Computed values

Task: estimate the DFT (r2SCAN) result for B82-Zr₂Al.
Answer: Wulff shape elongation 1, Wulff shape flatness 1, surface area fraction of the dominant form on the equilibrium crystal shape 32.8 %, area-averaged γ of the equilibrium crystal shape (ECS) 1.87 J m-2, formation energy of a 5 nm nanoparticle -0.094 eV per atom and Wadell sphericity of the Wulff polyhedron 0.96